Simulation summary

According to r2SCAN+U, LiRaVF6 in C2 has a unit cell volume of 277.9 Å³ and a number of atoms in the cell of 18. According to DFT (PBEsol), monoclinic BiLaRb$_{2}$S$_{4}$ in P2/m, No. 10 has a unit cell volume of 230.9 Å³, a number of atoms in the cell of 8 and a volume per atom of 28.86 Å³. At the DFT (r2SCAN) level, tetragonal Al$_{3}$InMn$_{4}$ in P4/mmm, No. 123 shows a unit cell volume of 119.7 Å³, a number of formula units Z of 1 and a volume per atom of 14.96 Å³. According to r2SCANh, MgZn3Te4 in I-42m has a unit cell volume of 476.8 Å³ and a number of formula units Z of 2. According to PBE+D4, rhombohedral KO$_{3}$Br in R3m, No. 160 has a unit cell volume (hexagonal axes) of 261.7 Å³ and a number of atoms in the cell of 15. At the SevenNet-0 (machine-learned potential) level, orthorhombic CrMo$_{6}$Ti in Cmmm, No. 65 shows a unit cell volume of 247.3 Å³, a number of atoms in the cell of 16 and a volume per atom of 15.46 Å³. At the r2SCAN+rVV10 level, Ge9Si2C5 in Pm (remark: doubtful: it relaxed to a cell whose proportions differ from the given one's by over 8%) shows a unit cell volume of 263.9 Å³, a number of formula units Z of 1 and a volume per atom of 16.50 Å³. At the SevenNet-0 (machine-learned potential) level, Mg2TaN3 in C2/c shows a unit cell volume of 301.5 Å³ and a number of atoms in the cell of 24.